PBEsol gives MgZnSi2O6 (C2/c, no. 15) a unit cell volume (40 atoms) of 438.0 Å³.

PET-OMat-S (machine-learned potential) gives InMgSb (R3m, no. 160) (remark: doubtful: it relaxed to a cell whose proportions differ from the given one's by over 8%) a cell volume (hexagonal axes) of 514.1 Å³, a number of formula units Z of 6 and a volume per atom of 28.56 Å³.